Simulation summary

Within DFT-PBEsol, Hf₂AsTe₂ (R-3m) is found to have a cell volume (hexagonal axes, Z = 3) of 372.3 Å³ and a volume per atom of 24.82 Å³.